{"formula": "La3CrS6", "sg": "Pnnm", "xc": "r²SCAN", "B/G": 1.99, "P-wave velocity VP [km s⁻¹]": 5.19, "shear wave velocity [km s⁻¹]": 2.85, "mean acoustic wave velocity [km s⁻¹]": 3.17, "TD [K]": 334, "minimum phonon thermal conductivity [W m⁻¹ K⁻¹]": 0.76}
{"formula": "Ca2Si3Zn5", "sg": "P4mm, no. 99", "xc": "r²SCAN", "remark": "metallic, and in good metals electrons carry most of the heat", "B/G": 1.48, "P-wave velocity VP [km s⁻¹]": 5.60, "shear wave velocity [km s⁻¹]": 3.34, "mean acoustic wave velocity [km s⁻¹]": 3.69, "TD [K]": 421, "minimum phonon thermal conductivity [W m⁻¹ K⁻¹]": 1.0}
{"formula": "MnO2Se2Y2", "sg": "P-4m2, no. 115", "xc": "r²SCAN", "B/G": 2.02, "P-wave velocity VP [km s⁻¹]": 4.94, "shear wave velocity [km s⁻¹]": 2.70, "mean acoustic wave velocity [km s⁻¹]": 3.01, "TD [K]": 336, "minimum phonon thermal conductivity [W m⁻¹ K⁻¹]": 0.81}
{"formula": "Ca5In2", "sg": "R-3m, no. 166", "xc": "r²SCAN", "remark": "metallic, and in good metals electrons carry most of the heat", "B/G": 1.47, "P-wave velocity VP [km s⁻¹]": 4.25, "shear wave velocity [km s⁻¹]": 2.54, "mean acoustic wave velocity [km s⁻¹]": 2.81, "TD [K]": 260, "minimum phonon thermal conductivity [W m⁻¹ K⁻¹]": 0.50}